DFT results

orthorhombic iridium rhenium oxide IrReO4 in Cmmm, No. 65 / DFT (PBEsol) / mass per unit volume 11.43 g/cm3 / density of states at the Fermi energy 0.38 per eV per atom